Computed values

1. Pd3Fe5Cr2 (P2/m): r²SCAN (remark: doubtful; another spin order may be lower) total spin moment 8.54 μB/formula unit
2. Cs9C2N2I7 (C2/m): SCAN magnetic moment per formula unit 0.00 μB
3. Zr5Te6 (P-3m1): GGA-PBEsol total magnetic moment 0.00 μB/formula unit
4. Ru2CeAs2 (I4/mmm): PBEsol+SOC magnetic moment 0.43 μB per formula unit
5. CoZnB (Cmcm): r²SCAN net magnetic moment 0.86 μB/formula unit
6. CsMn2Sb2 (Pmmn): r²SCAN net moment per formula unit 0.00 μB
7. Sn2Fe3 (R-3m): GGA-PBEsol total magnetic moment per formula unit 5.97 μB
8. TcMo2 (P42/mmc): r2SCAN+rVV10 total magnetic moment 0.00 μB per formula unit
9. Ir3Tm2Ho2 (R-3m): r²SCAN (remark: 4f moments left out) magnetic moment 0.00 μB per formula unit
10. Nb5InTe3 (Cm): r2SCAN+rVV10 total spin moment 0.00 μB/formula unit
11. TaV3O8 (R-3): rev-vdW-DF2 (remark: another spin order may be lower) total magnetic moment 4.00 μB/formula unit
12. GaKTe2 (I-42d): r2SCAN+rVV10 magnetic moment per formula unit 0.00 μB
13. VSn2S6 (P-3m1): DFT-LDA (remark: another spin order may be lower) total spin moment 1.02 μB/formula unit
14. Ga5Co6Zr (Cmmm): r²SCAN net moment per formula unit 0.00 μB
15. AuPdNiMn (I-4m2): r²SCAN net magnetic moment 0.00 μB/formula unit
16. Bi3Ho2Li3 (R-3m): GGA-PBE (remark: 4f moments left out) magnetic moment per formula unit 0.00 μB